DFT results

According to DFT-HSE06, Tl2Cu2ZrSe4 (C2/m) has a cell volume (Z = 2) of 428.4 Å³.
At the DFT-r2SCAN level, SrYAl4 (I-4m2) shows a unit-cell volume (Z = 2) of 298.3 Å³.
According to DFT-PBEsol, NaCl-type SrTe has a cell volume V of 289.4 Å³, a number of formula units Z of 4 and a volume per atom of 36.18 Å³.
At the DFT-r2SCAN level, Heusler Au2TiIn shows a unit-cell volume (16 atoms) of 288.3 Å³.
At the HISS level, Ag6InSb (No. 139) shows a unit cell volume (16 atoms) of 312.0 Å³.
At the PET-OMat-S (machine-learned potential) level, Fe2Co4AgSi (No. 166) shows a conventional cell volume (hexagonal axes, Z = 3) of 284.1 Å³.
According to PET-OMat-S (machine-learned potential), Th2CoAu3 (No. 187) has a unit cell volume (6 atoms) of 132.9 Å³ and a volume per atom of 22.14 Å³.
At the MACE-MPA-0 (machine-learned potential) level, Ba2HfZrP4 (No. 99) shows a unit cell volume of 233.2 Å³ and a number of atoms in the cell of 8.
According to DFT-PBEsol, CaSr5As4 (No. 164) has a cell volume V of 308.3 Å³ and a number of formula units Z of 1.
According to MACE-MPA-0 (machine-learned potential), MgCdZnO3 (No. 8) has a cell volume V of 164.3 Å³ and a number of formula units Z of 2.
At the PET-MAD-S 1.6 (machine-learned potential) level, Cd6Hg2MgZnTe10 (No. 6) shows a cell volume of 688.0 Å³ and a number of formula units Z of 1.
At the r2SCAN+rVV10 level, Sm2TbIn3Te6 (C2/m) shows a unit cell volume of 811.7 Å³ and a number of atoms in the cell of 24.